Simulation summary

## Nb3Al2C (space group P4_132, #213), Cl interstitial
r2SCAN results
effective volume of one added chlorine atom: 20.9 Å3
Δμ_tot of the cell upon incorporation of a single Cl atom: 0.00 Bohr magnetons